{"compound": "TaS3", "space_group": "P21/m", "system": "600 K", "method": "r2SCAN+rVV10", "median mean free path Λ of thermal energy carriers [nm]": 49, "v_median of heat-carrying phonons [km s⁻¹]": 2.6, "median lifetime of heat-carrying phonons [ps]": 17}